Crystal  Space group  System  Theory  Result  experiment
HfNbGa2  Amm2  -  r²SCAN  unscreened plasma energy of free electrons 4.12 eV; least unscreened plasma energy over polarisations 3.80 eV; lowest plasmon 17.27 eV; sunlight absorbed by an opaque piece 49 %; daylight through a 10 nm film 28 %; width of hyperbolic range 0.00 eV  -
Au2ZnAl2  P-3m1  -  r²SCAN  volume 17.3 Å³ per atom  -
ZrMoV4  F-43m  -  PBEsol+DMFT  largest lasting moment of a d shell in the paramagnet 0.230 μB; largest instantaneous moment of a d shell 1.885 μB; mass enhancement of the quasiparticles 1.209  -
BaTiO3(001) slab  P21/m  12.6 Å film  HSE  theoretical smallest direct gap 5.329 eV  bulk BaTiO3 (P4mm): smallest direct gap 3.05 eV (298 K, optical absorption)